First-principles data

La3Cu3Sb4 (I-43d), at 600 K / r2SCAN / phonon frequency below which 50% of the heat is carried: 49 cm⁻¹ / phonon frequency below which 90% of the heat is carried: 115 cm⁻¹
SrCd₂Sb₂ (P3̄m1), absolute temperature 300 K / r²SCAN+rVV10 / phonon frequency below which 50% of the heat is carried: 30 cm⁻¹ / phonon frequency below which 90% of the heat is carried: 66 cm⁻¹
Li₄Ga₃Si₃O₁₂Cl sodalite, absolute temperature 600 K / r2SCAN / phonon frequency below which 50% of the heat is carried: 50 cm⁻¹ / phonon frequency below which 90% of the heat is carried: 90 cm⁻¹
LaMnO₄ (I4₁/amd), absolute temperature 300 K / r²SCAN+U / phonon frequency below which 50% of the heat is carried: 61 cm⁻¹ / phonon frequency below which 90% of the heat is carried: 157 cm⁻¹
CuZnRhF₆ (P4₂nm), absolute temperature 300 K / r2SCAN / phonon frequency below which 50% of the heat is carried: 54 cm⁻¹ / phonon frequency below which 90% of the heat is carried: 146 cm⁻¹
β-germanium(IV) nitride (P6₃/m), absolute temperature 300 K / r2SCAN / phonon frequency below which 50% of the heat is carried: 123 cm⁻¹ / phonon frequency below which 90% of the heat is carried: 279 cm⁻¹
MgCrF₄ (C2/c), absolute temperature 600 K / r²SCAN+U / phonon frequency below which 50% of the heat is carried: 74 cm⁻¹ / phonon frequency below which 90% of the heat is carried: 334 cm⁻¹
L10 MnPd, absolute temperature 600 K / r2SCAN / phonon frequency below which 50% of the heat is carried: 104 cm⁻¹ / phonon frequency below which 90% of the heat is carried: 177 cm⁻¹
AsS2 (C2), at 300 K / r²SCAN+rVV10 / phonon frequency below which 50% of the heat is carried: 41 cm⁻¹ / phonon frequency below which 90% of the heat is carried: 126 cm⁻¹
AgIn₅O₈ (F4̄3m), absolute temperature 300 K / r2SCAN / phonon frequency below which 50% of the heat is carried: 76 cm⁻¹ / phonon frequency below which 90% of the heat is carried: 222 cm⁻¹
Ag2BeSnS4 (I-4), at 300 K / r2SCAN / phonon frequency below which 50% of the heat is carried: 29 cm⁻¹ / phonon frequency below which 90% of the heat is carried: 87 cm⁻¹
KGeH (P2₁/m), absolute temperature 300 K / r²SCAN+rVV10 / phonon frequency below which 50% of the heat is carried: 46 cm⁻¹ / phonon frequency below which 90% of the heat is carried: 105 cm⁻¹
Bi₂FeTiO₆ (P1), absolute temperature 300 K / r²SCAN+U / phonon frequency below which 50% of the heat is carried: 40 cm⁻¹ / phonon frequency below which 90% of the heat is carried: 196 cm⁻¹
Y2CBr2 (R-3m), at 300 K / r²SCAN+rVV10 / phonon frequency below which 50% of the heat is carried: 61 cm⁻¹ / phonon frequency below which 90% of the heat is carried: 158 cm⁻¹
CdSnSbAs (Cc), absolute temperature 600 K / r²SCAN+rVV10 / phonon frequency below which 50% of the heat is carried: 24 cm⁻¹ / phonon frequency below which 90% of the heat is carried: 78 cm⁻¹
Janus SnSeS (P3m1), absolute temperature 300 K / r²SCAN+rVV10 / phonon frequency below which 50% of the heat is carried: 45 cm⁻¹ / phonon frequency below which 90% of the heat is carried: 106 cm⁻¹
CoSbS3 (Pnma), at 300 K / r2SCAN / phonon frequency below which 50% of the heat is carried: 78 cm⁻¹ / phonon frequency below which 90% of the heat is carried: 189 cm⁻¹
ordered Mg₀.₅Hg₀.₅Se (P1), absolute temperature 300 K / r²SCAN+rVV10 / phonon frequency below which 50% of the heat is carried: 35 cm⁻¹ / phonon frequency below which 90% of the heat is carried: 104 cm⁻¹
Mg₂Ta₂O₇ (P1̄), absolute temperature 600 K / r2SCAN / phonon frequency below which 50% of the heat is carried: 65 cm⁻¹ / phonon frequency below which 90% of the heat is carried: 399 cm⁻¹
Na₄Al₃Si₃O₁₂Cl (P4̄3n), absolute temperature 600 K / r2SCAN / phonon frequency below which 50% of the heat is carried: 45 cm⁻¹ / phonon frequency below which 90% of the heat is carried: 187 cm⁻¹
ordered Ba₀.₅Sr₀.₅ZnF₄ (I4̄), absolute temperature 300 K / r2SCAN / phonon frequency below which 50% of the heat is carried: 37 cm⁻¹ / phonon frequency below which 90% of the heat is carried: 161 cm⁻¹
MgTiRhAl (F4̄3m), absolute temperature 600 K / r2SCAN / phonon frequency below which 50% of the heat is carried: 83 cm⁻¹ / phonon frequency below which 90% of the heat is carried: 214 cm⁻¹
In5As3S3 (Pmm2), at 300 K / r²SCAN+rVV10 / phonon frequency below which 50% of the heat is carried: 31 cm⁻¹ / phonon frequency below which 90% of the heat is carried: 73 cm⁻¹
Ga2Se3 (I41md), at 300 K / r²SCAN+rVV10 / phonon frequency below which 50% of the heat is carried: 26 cm⁻¹ / phonon frequency below which 90% of the heat is carried: 128 cm⁻¹